orthorhombic lanthanum indate (Pnma, #62) by r2SCAN meta-GGA → electron Fröhlich parameter α<sub>e</sub> 1.96, polaronic binding energy of a conduction electron 118 meV, e⁻ polaron eff. mass 0.69 m₀, dimensionless Fröhlich hole–phonon coupling constant 3.31, polaron binding energy E<sub>p</sub> (holes) 201 meV, polaronic hole mass 2.9 m₀